DFT results

r²SCAN+U run on PbTiF5 (space group C2/c) finished: unit cell volume (28 atoms) = 474.9 Å³
PBEsol run on AgAuZnSiTe4 (space group I-4) finished: unit cell volume (Z = 2) = 462.6 Å³, volume per atom = 28.91 Å³
rigid-ion Morse (force field) run on Cu2O (cuprous oxide) (space group Pn-3m) finished: unit cell volume = 77.88 Å³, number of formula units Z = 2, volume per atom = 12.98 Å³
PET-OMat-S (machine-learned potential) run on SnGe4S2Se3 (space group R3m) finished: unit cell volume (hexagonal axes, 30 atoms) = 711.3 Å³, volume per atom = 23.71 Å³
r2SCAN run on DyMg5CuAg3 (space group R3m) finished: unit cell volume (hexagonal axes, Z = 3) = 580.8 Å³
r2SCAN run on Ag2CdSiTe4 (space group Ama2) finished: unit cell volume = 1017 Å³, number of atoms in the cell = 32
r2SCAN run on ScTiN2 (space group P4/nmm) finished: unit cell volume (Z = 2) = 82.96 Å³, volume per atom = 10.37 Å³
SevenNet-0 (machine-learned potential) run on monoclinic Y2O3 (space group C2/m) finished: unit cell volume = 424.2 Å³, number of atoms in the cell = 30
PET-OMat-S (machine-learned potential) run on Y6GaSb2 (space group P-62m) finished: unit cell volume = 251.3 Å³, number of atoms in the cell = 9
PET-OMat-S (machine-learned potential) run on Ta2CoRu5 (space group I4/mmm) finished: unit cell volume = 230.5 Å³, number of formula units Z = 2
r2SCAN run on NbRh4Ga5 (space group P4/mmm) finished: unit cell volume = 141.0 Å³, number of formula units Z = 1
PET-OMAD-S+D3(BJ) (machine-learned potential) run on In6TeS5 (space group Cm) finished: unit cell volume (Z = 2) = 630.8 Å³, volume per atom = 26.29 Å³